- AlGaIn₂As₄ (I4̄2m), tin-for-gallium substitution, 1 in 5: HSE06 hybrid DFT (remark: doubtful: it includes the strain energy of another functional's geometry) substitution energy 1.35 eV
- CuPtCaSi₂ (I4̄m2), (101) surface plane, top layer a half-occupied layer of Ca, then Pt and, on the other side, top layer a half-occupied layer of Ca, then Cu: r2SCAN meta-GGA mean surface energy 1.23 J/m², mean tensile surface stress averaged over directions 0.9 N/m
- CsSi (C2/c), (100) surface plane, against: water: DD-RSH-CAM, as a correction to r2SCAN+rVV10 surface ionisation energy by DD-RSH-CAM 2.58 eV, surface electron affinity by DD-RSH-CAM 0.05 eV
- Dy-211 (CuDy₂BaO₅): r2SCAN meta-GGA mean electron mass 14.00 electron masses
- amorphous In41Sn23Zn22W14 oxide: r2SCAN+rVV10 (remark: a learned potential made the glass) mean Born charge (In) 3.39 e, mean Born charge (O) -2.07 e, mean Born charge (Sn) 4.04 e, mean Born charge (W) 5.42 e, mean Born charge (Zn) 2.23 e
- hexagonal MoS₂ (0001) deposited on ZnSnAs₂ (110): r2SCAN+rVV10 work of separation 0.254 J/m², shortest distance across 3.23 Å, interface dipole 0.127 eV
- FeMnRb₂H₆ (P3̄m1): r2SCAN meta-GGA quadrupole coupling size (H) 0.049 MHz, highest NQR line (H) 0.044 MHz
- CaLiSb (Pnma), at 600 K: r2SCAN meta-GGA frequency below which heat is carried (50%) 50 cm-1, frequency below which heat is carried (90%) 101 cm-1
- Ba2Zr7O16 (R-3), interstitial O, in the growth that favours it most: r2SCAN with HSE06 band edges (remark: further charges may be stable) formation energy with Fermi level at valence band top (charge +2) 0.30 eV, formation energy with Fermi level at valence band top (charge +1) 1.48 eV, formation energy with Fermi level at valence band top (charge 0) 2.46 eV, formation energy with Fermi level at valence band top (charge -1) 4.56 eV, formation energy with Fermi level at valence band top (charge -2) 6.86 eV
- IrNiY₂ (P2₁/m): r2SCAN meta-GGA elastic constant (C46) 1.5 GPa
- Na3Cr2MoO6 (C2/m): r2SCAN+U energy above hull 5 meV/atom, density 4.73 g/cm³
- SnCu₂ (Fm3̄m): HSE06 hybrid DFT density of states within about 0.2 eV of the Fermi level 0.330 states/eV per atom, mean Fermi velocity 12.87 10⁵ m/s
- Al₂NiTm (Cmcm): r2SCAN meta-GGA elastic constant (C11) 190 GPa, elastic constant (C12) 68.7 GPa, elastic constant (C13) 91.1 GPa, elastic constant (C22) 153 GPa, elastic constant (C23) 54.4 GPa, elastic constant (C33) 175 GPa
- NbCuGa2 (P4/mmm), spin-orbit: if heavy: r2SCAN meta-GGA resistivity at 300 K of a square wire 8 nm wide in r2SCAN, with any correction for spin-orbit coupling 25.4 μΩ cm
- GaLuCaSi (Amm2): PET-MAD-S 1.6 (machine-learned potential) bulk modulus 62 GPa
- Ca4As2HI (R-3m): DFT (PBEsol) elastic Debye temperature 246.5 K